Calculated properties

Crystal & Symmetry & Case & Method & Result \\
\hline
intermetallic ZrTi$_2$Fe & P4/mmm & - & r²SCAN & site moments (Zr) 0.04 μB; site moments (Ti) -0.55 μB; site moments (Fe) 1.64 μB \\
Sr2CmOsO6 & P21/c & 189Os Mössbauer spectrum & r²SCAN & isomer shift against a source of ¹⁸⁹Ir (Os) -0.01 mm/s \\